First-principles data

Sc2ZrInB (space group P4/mmm, no. 123) | r2SCAN | real part of the dielectric function at 633 nm: 9.7 | absorptive part ε2 of the complex permittivity for 633 nm light: 14
Sr2PtGa10 (space group I4/mmm, no. 139) | r2SCAN | real part of the dielectric function at 633 nm: 0.86 | absorptive part ε2 of the complex permittivity for 633 nm light: 21
La6As3SeS2 (space group C2/m, no. 12) | r²SCAN+rVV10 | real part of the dielectric function at 633 nm: 5.5 | absorptive part ε2 of the complex permittivity for 633 nm light: 1.2
ordered MgIn0.75Al0.25 (space group P4/mmm, no. 123) | r2SCAN | real part of the dielectric function at 633 nm: -19 | absorptive part ε2 of the complex permittivity for 633 nm light: 26
Ca2Rh5InSi2 (space group P4/mbm, no. 127) | r2SCAN | real part of the dielectric function at 633 nm: -3.7 | absorptive part ε2 of the complex permittivity for 633 nm light: 20
Ba2Au3ZnGa4 (space group P-4m2, no. 115) | r2SCAN | real part of the dielectric function at 633 nm: -9.8 | absorptive part ε2 of the complex permittivity for 633 nm light: 21
MgW2Rh9 (space group P4/mmm) | r2SCAN | real part of the dielectric function at 633 nm: 2.2 | absorptive part ε2 of the complex permittivity for 633 nm light: 42
Ca4Ni3In16 (space group P4/mmm) | r2SCAN | real part of the dielectric function at 633 nm: -18 | absorptive part ε2 of the complex permittivity for 633 nm light: 27
Zr2AlB2 (space group Cmmm) | r2SCAN | real part of the dielectric function at 633 nm: 6.3 | absorptive part ε2 of the complex permittivity for 633 nm light: 17
ZrPt6Zn5 (space group Cmmm, no. 65) | r2SCAN | real part of the dielectric function at 633 nm: 1.8 | absorptive part ε2 of the complex permittivity for 633 nm light: 23
Ca3Pt2Si4 (space group C2/m, no. 12) | r2SCAN | real part of the dielectric function at 633 nm: 1.0 | absorptive part ε2 of the complex permittivity for 633 nm light: 13
Mg6Ga5 (space group C2/m, no. 12) | r2SCAN | real part of the dielectric function at 633 nm: -25 | absorptive part ε2 of the complex permittivity for 633 nm light: 27